Simulation summary

Cs4K3RbCd8Sb4As4 [P1]
functional: MACE-MPA-0 (machine-learned potential)
volume of the unit cell: 828.6 Å³
number of atoms in the cell: 24

CaNb6Ga [P4/nmm]
functional: DFT (r2SCAN)
volume of the unit cell (16 atoms): 314.1 Å³

NiPtAgW [I-4m2]
functional: DFT (r2SCAN)
volume of the unit cell (8 atoms): 115.2 Å³

Au2AlSn2 [Cmc21]
functional: DFT (r2SCAN)
volume of the unit cell (20 atoms): 478.8 Å³
volume per atom: 23.94 Å³

La3Sn [Pm-3m]
functional: PET-OMat-S (machine-learned potential)
volume of the unit cell (4 atoms): 128.2 Å³

Cr3BO6 [Pnma]
functional: DFT (r2SCAN)
volume of the unit cell: 366.0 Å³
number of atoms in the cell: 40
volume per atom: 9.150 Å³

AuLiBa2O4 [P4/mmm]
functional: CAM-B3LYP
volume of the unit cell: 129.0 Å³
number of atoms in the cell: 8
volume per atom: 16.13 Å³

CrSbS [P2_13]
functional: DFT (r2SCAN)
volume of the unit cell (Z = 4): 241.0 Å³
volume per atom: 20.08 Å³

GeSiCl [P-3m1]
functional: r²SCAN+rVV10
volume of the unit cell (Z = 2): 145.2 Å³

AgScSSe [R3m]
functional: r²SCAN-L
volume of the unit cell (hexagonal axes, 12 atoms): 269.0 Å³

ZnMgO2 [P-4m2]
functional: DFT (r2SCAN)
volume of the unit cell: 94.57 Å³
number of formula units Z: 2

Hg2Li4O3 [P4/mmm]
functional: DFT (r2SCAN)
volume of the unit cell (9 atoms): 121.9 Å³

iridarsenite (IrAs2) [P21/c]
functional: DFT (r2SCAN)
volume of the unit cell (12 atoms): 211.7 Å³

fcc Au
functional: DFT-PBE
volume of the unit cell: 71.56 Å³
number of atoms in the cell: 4

Rb(HF)F·H2O [Cc]
functional: r²SCAN+rVV10
volume of the unit cell (28 atoms): 323.1 Å³

Ho2CrNi2Si5 [Ibam]
functional: DFT-PBE
volume of the unit cell (40 atoms): 605.2 Å³